DFT results

Task: estimate the r2SCAN+rVV10 result for Pd(111) on SrVO3(110) (cubic perovskite structure).
Answer: ideal work of separation 1.31 J m⁻², work of adhesion (limited to the metal's work of cohesion) 1.31 J m⁻², θ<sub>c</sub> 108 ° and interfacial distance 1.81 angstrom

Q: What does r2SCAN+rVV10 give for a random solid solution of Te<sub>1−x</sub>S<sub>x</sub> (x = 0.253) [P3<sub>1</sub>21]?
A: The alloy formation energy relative to the end members is 37.5 meV/atom, the interaction parameter Ω is 0.199 eV per shared site, the mass density is 5.37 g cm⁻³ and the excess volume relative to Vegard's law is 0.6 %.

Q: What does HSE06 give for Ba<sub>6</sub>PoO<sub>8</sub> [Fm-3m]?
A: The computed lowest direct bandgap is 3.54 eV, the computed band gap with SOC is 3.18 eV and the computed minimum vertical band gap in the presence of SOC is 3.49 eV.

Task: estimate the r2SCAN+rVV10 shifted to the HSE06 gap result for Cs<sub>2</sub>AmCl<sub>8</sub> [C2/m].
Answer: long-wavelength refractive index 1.81, ε<sub>inf</sub> 3.27, index of refraction n for 589 nm light 1.99, Δn(λ → ∞) 0.184, birefringence at 589 nm 0.384 and direct absorption onset at α = 1 μm⁻¹ 2.14 eV

Q: What does r2SCAN give for Pb2Ge(SeO3)4 [P21/c] (at 300 K)?
A: The cubic anharmonic force as a percentage of the harmonic force at classical thermal displacements is 15, the 100 × τ<sub>4ph</sub>⁻¹/τ<sub>total</sub>⁻¹ for heat-carrying modes is 10 and the percentage contribution of tunneling to thermal conductivity is 20.

Task: estimate the r2SCAN result for CsBaPdO3 [C2/m].
Answer: electron density-of-states effective mass 9.2 m0, N<sub>c</sub> at room temperature 7e+20 cm^-3, energy separation to the next conduction band of the same spin 0.00 eV, effective hole mass 4.7 m0, hole density-of-states effective mass 10 m0 and effective density of states for holes at room temperature 8.5e+20 cm^-3

Task: estimate the r2SCAN result for Tl3Mg2SnF9 [P-3m1].
Answer: electron density-of-states effective mass 2.6 m0, N<sub>c</sub> at room temperature 1.1e+20 cm^-3, energy of the next conduction band above the lowest one 0.00 eV, effective hole mass 11 m0, hole density-of-states effective mass 11 m0 and effective density of states for holes at room temperature 8.7e+20 cm^-3

Q: What does r2SCAN give for ScAg<sub>2</sub>Au [Pmmn]?
A: The interband ε<sub>2</sub> at 3 eV is 9.3 and the interband ε<sub>2</sub> at 5 eV is 6.5.

Q: What does r2SCAN+rVV10 shifted to the HSE06 gap give for PaNI [R-3m]?
A: The computed absorption onset relative to the band gap is 0.00 eV, the direct absorption onset at α = 10 μm⁻¹ is 0.78 eV, the optical absorption coefficient for vertical transitions at a wavelength of 589 nm is 11 per μm and the theoretical maximum power conversion efficiency of a 0.5 μm thick solar cell from direct absorption is 24.2 %.

Task: estimate the r2SCAN+rVV10 with HSE06 band edges result for interstitial H in Ba2MgAs2 [Cmc21] (in the growth that favours it most).
Answer: formation energy E<sub>f</sub> of the defect with charge +1 for a Fermi level at the top of the valence band 0.45 eV and formation energy E<sub>f</sub> of the defect with charge -1 for a Fermi level at the top of the valence band 1.89 eV

Q: What does r2SCAN+U+rVV10 give for FeF4 [P21/c] (at 300 K)?
A: The median mean free path of heat-carrying phonons is 6.2 nm, the thermal-conductivity-weighted median phonon group velocity is 2.4 km s⁻¹ and the median heat-carrier lifetime is 2.6 ps.

Q: What does r2SCAN+rVV10 give for C<sub>26</sub>H<sub>20</sub>N<sub>2</sub>O<sub>2</sub>S<sub>4</sub> [P-1]?
A: The energy offset between the first and second valence bands is 0.61 eV.

Q: What does r2SCAN give for Ca<sub>2</sub>NiIn<sub>8</sub> [P4/mmm]?
A: The mean atomic volume is 23.7 Å3/atom.

Q: What does r2SCAN+rVV10 with HSE06 band edges give for tetragonal Pb<sub>2</sub>ZrTiO<sub>6</sub> (110) [perovskite (100)] with an orthorhombic CsPbBr<sub>3</sub> (010) overlayer?
A: The barrier height for holes going from CsPbBr<sub>3</sub> to Pb<sub>2</sub>ZrTiO<sub>6</sub> is 1.69 eV and the barrier height for electrons going from Pb<sub>2</sub>ZrTiO<sub>6</sub> to CsPbBr<sub>3</sub> is -0.107 eV.

Task: estimate the r2SCAN+U result for CoI<sub>2</sub>O<sub>9</sub> [P-3c1].
Answer: highest magnetic moment on any atom 0.98 μB, magnetization 0.00 T and energy gain of the FM state over the most stable alternative spin configuration -4 meV per magnetic atom

Task: estimate the r2SCAN + SOC result for Tl<sub>3</sub>BSe<sub>3</sub> [P2<sub>1</sub>/m] (remark: The undoped crystal's own electrons and holes change the coefficient by 10 μV/K or more up to 10¹⁸ per cm³ at 900 K, and the second set's often at heavier doping and lower temperature too. Those values hang on the gap, and on giving electrons and holes the same relaxation time. r2SCAN usually makes a gap too narrow. HSE06 gives these bands a gap of 1.10 eV).
Answer: intrinsic thermopower at 600 K with a scattering rate proportional to the density of states 76 μV/K and intrinsic thermopower at 900 K with a scattering rate proportional to the density of states -12 μV/K